Crystal & Symmetry & Functional & Result \\
\hline
TaZr3Sc3N8 & R-3m, no. 166 & r²SCAN & N_3d(E_F) of Sc in states/(eV·Sc atom) 0.23; N_4d(E_F) of Zr in states/(eV·Zr atom) 0.33; N_5d(E_F) of Ta in states/(eV·Ta atom) 0.12; N_2p(E_F) of N in states/(eV·N atom) 0.057 \\
Ga6V6Sc & Immm, no. 71 & r²SCAN & N_3d(E_F) of Sc in states/(eV·Sc atom) 0.61; N_3d(E_F) of V in states/(eV·V atom) 0.78; N_4s(E_F) of Ga in states/(eV·Ga atom) 0.019; N_4p(E_F) of Ga in states/(eV·Ga atom) 0.25 \\
In5CrHf & P4/mmm, no. 123 & r²SCAN & N_5d(E_F) of Hf in states/(eV·Hf atom) 0.62; N_3d(E_F) of Cr in states/(eV·Cr atom) 0.45; N_5s(E_F) of In in states/(eV·In atom) 0.059; N_5p(E_F) of In in states/(eV·In atom) 0.20 \\
VNiRhIr & Pmmm & r²SCAN & N_3d(E_F) of V in states/(eV·V atom) 0.75; N_3d(E_F) of Ni in states/(eV·Ni atom) 0.57; N_4d(E_F) of Rh in states/(eV·Rh atom) 0.51; N_5d(E_F) of Ir in states/(eV·Ir atom) 0.51 \\